LiAg3Si2O6 [P2_1] was studied in r²SCAN+rVV10, where its cell volume equals 293.3 Å³, its number of formula units Z equals 2 and its volume per atom equals 12.22 Å³. Within r2SCAN, Mg2Ag3Zn [Cmmm] is found to have a cell volume (24 atoms) of 410.6 Å³.